hybrid DFT (HSE06) run on monoclinic Li3CoMn2O6 (C2, No. 5) finished: largest sphere-integrated Mn moment magnitude = 3.33 μ_B, largest sphere-integrated Co moment magnitude = 2.60 μ_B, largest sphere-integrated O moment magnitude = 0.11 μ_B
hybrid DFT (HSE06) run on triclinic TlMo(AsO4)2 (P-1, No. 2) finished: largest sphere-integrated Mo moment magnitude = 0.53 μ_B
hybrid DFT (HSE06) run on monoclinic HgNpO2(TeO3)2 (C2/m, No. 12) finished: largest sphere-integrated Np moment magnitude = 0.81 μ_B
hybrid DFT (HSE06) run on monoclinic Ac2TiVO6 (P21/c, No. 14) finished: largest sphere-integrated V moment magnitude = 2.07 μ_B
hybrid DFT (HSE06) run on LaMgOsO6 (P312) finished: largest sphere-integrated Os moment magnitude = 0.44 μ_B
hybrid DFT (HSE06) run on monoclinic CaMoSiO5 (C2/c, No. 15) finished: largest sphere-integrated Mo moment magnitude = 1.05 μ_B
hybrid DFT (HSE06) run on triclinic CuCoV2O7 (P1, No. 1) finished: largest sphere-integrated Co moment magnitude = 2.57 μ_B, largest sphere-integrated Cu moment magnitude = 0.76 μ_B
hybrid DFT (HSE06) run on triclinic La2V2N5 (P1, No. 1) finished: largest sphere-integrated V moment magnitude = 0.68 μ_B
hybrid DFT (HSE06) run on triclinic Cu4S2Cl5 (P-1, No. 2) finished: largest sphere-integrated Cu moment magnitude = 0.60 μ_B, largest sphere-integrated Cl moment magnitude = 0.14 μ_B, largest sphere-integrated S moment magnitude = 0.12 μ_B
hybrid DFT (HSE06) run on triclinic SrPb2CrF8 (P-1, No. 2) finished: largest sphere-integrated Cr moment magnitude = 3.08 μ_B
hybrid DFT (HSE06) run on monoclinic Co3CrO8 (Cc, No. 9) finished: largest sphere-integrated Cr moment magnitude = 1.71 μ_B, largest sphere-integrated Co moment magnitude = 1.04 μ_B, largest sphere-integrated O moment magnitude = 0.11 μ_B
hybrid DFT (HSE06) run on trigonal Rb3AgPb2F9 (P-3m1, No. 164) finished: largest sphere-integrated Ag moment magnitude = 0.31 μ_B
hybrid DFT (HSE06) run on rhombohedral Zr3NbS8 (R-3m, No. 166) finished: largest sphere-integrated Nb moment magnitude = 0.45 μ_B
hybrid DFT (HSE06) run on LiGdUF8 (I-4) finished: largest sphere-integrated Gd moment magnitude = 6.86 μ_B, largest sphere-integrated U moment magnitude = 1.70 μ_B
hybrid DFT (HSE06) run on monoclinic K3Sr2UO6 (C2/m, No. 12) finished: largest sphere-integrated U moment magnitude = 0.89 μ_B
hybrid DFT (HSE06) run on orthorhombic Ba5Mn5O14 (Ama2, No. 40) finished: largest sphere-integrated Mn moment magnitude = 3.18 μ_B
hybrid DFT (HSE06) run on Sr7CaMn4Fe4O24 (R3m) finished: largest sphere-integrated Fe moment magnitude = 3.57 μ_B, largest sphere-integrated Mn moment magnitude = 2.77 μ_B
hybrid DFT (HSE06) run on orthorhombic Rb3Mn2Br4Cl3 (Immm, No. 71) finished: largest sphere-integrated Mn moment magnitude = 4.46 μ_B
hybrid DFT (HSE06) run on monoclinic K2Co(HPO3)2·2H2O (C2/m, No. 12) finished: largest sphere-integrated Co moment magnitude = 2.65 μ_B
hybrid DFT (HSE06) run on monoclinic BaCu8Mg2V6O26 (Pm, No. 6) finished: largest sphere-integrated Cu moment magnitude = 0.75 μ_B, largest sphere-integrated O moment magnitude = 0.17 μ_B
hybrid DFT (HSE06) run on monoclinic CaMoF5 (P21/c, No. 14) finished: largest sphere-integrated Mo moment magnitude = 1.69 μ_B
hybrid DFT (HSE06) run on cubic MnInF3 (Pm-3m, No. 221) finished: largest sphere-integrated Mn moment magnitude = 4.27 μ_B
hybrid DFT (HSE06) run on triclinic Tl3MnCl6 (P-1, No. 2) finished: largest sphere-integrated Mn moment magnitude = 4.40 μ_B
hybrid DFT (HSE06) run on cubic Rb4Mn3SnCl12 (Im-3m, No. 229) finished: largest sphere-integrated Mn moment magnitude = 4.42 μ_B
hybrid DFT (HSE06) run on trigonal CsCr2ZrO8 (P-3m1, No. 164) finished: largest sphere-integrated Cr moment magnitude = 0.65 μ_B
hybrid DFT (HSE06) run on monoclinic Ag3HgF7 (Cm, No. 8) finished: largest sphere-integrated Ag moment magnitude = 0.60 μ_B, largest sphere-integrated F moment magnitude = 0.14 μ_B
hybrid DFT (HSE06) run on triclinic Na3FePd2O6 (P-1, No. 2) finished: largest sphere-integrated Fe moment magnitude = 4.03 μ_B, largest sphere-integrated Pd moment magnitude = 0.56 μ_B, largest sphere-integrated O moment magnitude = 0.27 μ_B
hybrid DFT (HSE06) run on monoclinic RbSrOs2O8 (C2/m, No. 12) finished: largest sphere-integrated Os moment magnitude = 0.14 μ_B
hybrid DFT (HSE06) run on CsEuMnO3 (Cmcm) finished: largest sphere-integrated Eu moment magnitude = 5.94 μ_B, largest sphere-integrated Mn moment magnitude = 3.80 μ_B
hybrid DFT (HSE06) run on trigonal NiIr2O6 (P321, No. 150) finished: largest sphere-integrated Ni moment magnitude = 1.45 μ_B, largest sphere-integrated Ir moment magnitude = 0.70 μ_B, largest sphere-integrated O moment magnitude = 0.25 μ_B
hybrid DFT (HSE06) run on monoclinic AgCd(SO4)2 (C2/m, No. 12) finished: largest sphere-integrated Ag moment magnitude = 0.55 μ_B
hybrid DFT (HSE06) run on triclinic CoCrV4O12 (P1, No. 1) finished: largest sphere-integrated Co moment magnitude = 2.57 μ_B, largest sphere-integrated Cr moment magnitude = 2.44 μ_B, largest sphere-integrated V moment magnitude = 0.69 μ_B